Calculated properties

Compound & Space group & Method & Result \\
\hline
CaNiSi₂ & Cmcm & HISS & cell volume V 263.4 Å³; number of formula units Z 4 \\
Ge8S3Se2Te3 & C2/m & GGA-PBEsol & conventional cell volume 708.0 Å³; number of formula units Z 2; volume per atom 22.12 Å³ \\
MgRh₂Al & P4/mmm & GGA-PBEsol & unit cell volume (Z = 1) 55.27 Å³; volume per atom 13.82 Å³ \\
SiSn & C2 & r²SCAN & unit-cell volume 533.4 Å³; number of formula units Z 10; volume per atom 26.67 Å³ \\
chalcopyrite CuAlS₂ & - & r²SCAN & cell volume V 293.1 Å³; number of formula units Z 4 \\
Bi(OH)F₂ & P2₁2₁2₁ & r2SCAN+rVV10 & volume of the unit cell 235.8 Å³; number of formula units Z 4 \\
Rb2Li2ThO4 & C2/m & r²SCAN & cell volume 309.1 Å³; number of atoms in the cell 18 \\
HgI₂ & Cmc2₁ & HSE06+D3 & unit cell volume (Z = 4) 448.7 Å³ \\
GeSnSTe & P2/m & GGA-PBEsol & volume of the unit cell 198.3 Å³; number of formula units Z 2; volume per atom 24.79 Å³ \\
CdY₃N & Pm3̄m & HSE & volume of the unit cell 112.3 Å³; number of formula units Z 1 \\
VRh₈ & I4/mmm & r²SCAN & unit-cell volume (Z = 2) 244.9 Å³ \\
Zr3C2Si & P63/mmc & GGA-PBEsol & unit cell volume 177.9 Å³; number of atoms in the cell 12; volume per atom 14.83 Å³ \\